Simulation summary

Crystal & Case & Functional & Remark & Result \\
\hline
TiAl(101) on top of ZrSiO$_{4}$(100) & - & r²SCAN+rVV10 with HSE06 band edges & - & electron barrier 1.68 eV \\
Si(110) covered by Y$_{3}$Si$_{5}$, with segregated Ca & - & r²SCAN with HSE06 band edges & this method failed its lab check & electron barrier 0.41 eV; hole barrier 0.71 eV \\
rhombohedral MgB$_{9}$N(0001) covered by hexagonal TaSi$_{2}$(0001) & - & r²SCAN+rVV10 with HSE06 band edges & this method failed a lab check: a barrier's change between two metals on one substrate & electron barrier 1.26 eV; hole barrier 1.09 eV \\
Ir in place of Ni at the interface of NiSi2(001) on Si(001) & 1.69×10¹⁴ per cm² & hybrid DFT (HSE06) & an idealized interface; the same calculation in r2SCAN failed its lab check & electron barrier 0.35 eV; hole barrier 0.80 eV \\